First-principles data

Task: estimate the SevenNet-0 (machine-learned potential) result for Cs₃FH₂ (space group Fmmm, no. 69).
Answer: unit-cell volume (Z = 4) 773.2 Å³ and volume per atom 32.22 Å³

Task: estimate the r2SCAN result for KHfO3 (space group Pm-3m).
Answer: unit-cell volume 71.75 Å³, number of atoms in the cell 5 and volume per atom 14.35 Å³

Task: estimate the PBE result for rock salt SnTe (space group Fm3̄m, no. 225).
Answer: unit-cell volume 263.0 Å³, number of atoms in the cell 8 and volume per atom 32.88 Å³

Q: What does r2SCAN give for Ca₂CuMo (space group P2/m, no. 10)?
A: The unit-cell volume (80 atoms) is 2188 Å³.

Task: estimate the HSE06 result for c-BN.
Answer: unit-cell volume 46.48 Å³, number of atoms in the cell 8 and volume per atom 5.810 Å³

Q: What does PBEsol give for AsBeGeP (space group I2₁2₁2₁, no. 24)?
A: The unit-cell volume (Z = 4) is 296.3 Å³ and the volume per atom is 18.52 Å³.

Task: estimate the PBEsol result for Ag₃Ca₂Ga (space group R3̄m, no. 166).
Answer: unit-cell volume (hexagonal axes, Z = 3) 373.4 Å³

Task: estimate the PBEsol result for ordered Mg₀.₅Zn₀.₅Se (space group P3m1, no. 156).
Answer: unit-cell volume (4 atoms) 97.12 Å³

Task: estimate the r2SCAN result for Ag₂AlTi (space group Fm3̄m, no. 225).
Answer: unit-cell volume 262.9 Å³, number of formula units Z 4 and volume per atom 16.43 Å³

Q: What does r2SCAN+rVV10 give for BaIn₂P₂ (space group P2₁/c, no. 14)?
A: The unit-cell volume is 548.8 Å³ and the number of formula units Z is 4.

Q: What does r2SCAN give for Cu₄Ga₃La₂Pd (space group P4̄m2, no. 115)?
A: The unit-cell volume (Z = 1) is 183.2 Å³.

Task: estimate the vdW-DF2 result for IrMo₂ (space group I4/mmm, no. 139).
Answer: unit-cell volume 99.07 Å³ and number of atoms in the cell 6

Task: estimate the PBE result for MoO₆Te (space group P4/mmm, no. 123).
Answer: unit-cell volume (8 atoms) 118.0 Å³

Task: estimate the PBEsol result for ScPb2TaO6 (space group Pmm2).
Answer: unit-cell volume (Z = 1) 135.9 Å³ and volume per atom 13.59 Å³

Q: What does HSE06+D3(BJ) give for HfS₆SnTi (space group R3, no. 146)?
A: The unit-cell volume (hexagonal axes) is 553.8 Å³ and the number of atoms in the cell is 27.

Task: estimate the r2SCAN result for Ag4PbSeI4 (space group P3m1).
Answer: unit-cell volume (10 atoms) 333.2 Å³

Q: What does rigid-ion Morse (force field) give for O₆SnTiZn₂ (space group R3, no. 146)?
A: The unit-cell volume (hexagonal axes) is 323.4 Å³, the number of atoms in the cell is 30 and the volume per atom is 10.78 Å³.

Task: estimate the r2SCAN+rVV10 result for AgGaSeTe (space group Cc, no. 9).
Answer: unit-cell volume 435.4 Å³, number of atoms in the cell 16 and volume per atom 27.21 Å³

Task: estimate the PET-OMAD-S (machine-learned potential) result for alpha-rhombohedral B.
Answer: unit-cell volume (hexagonal axes, 36 atoms) 257.9 Å³ and volume per atom 7.165 Å³

Task: estimate the PBEsol result for Ga₃N₂P (space group Imm2, no. 44).
Answer: unit-cell volume 166.4 Å³ and number of atoms in the cell 12

Task: estimate the LDA result for Bi4Se3Te3 (space group P2/m).
Answer: unit-cell volume 306.6 Å³ and number of atoms in the cell 10

Task: estimate the r2SCAN+rVV10 result for CsTaI6 (space group C2/c).
Answer: unit-cell volume 1294 Å³ and number of atoms in the cell 32

Task: estimate the PBE0 result for ordered In₀.₂Ga₀.₈Sb (space group R3m, no. 160).
Answer: unit-cell volume (hexagonal axes, 30 atoms) 900.5 Å³

Q: What does PBEsol give for Au2ZnSnS4 (space group I-42m)?
A: The unit-cell volume (Z = 2) is 353.5 Å³.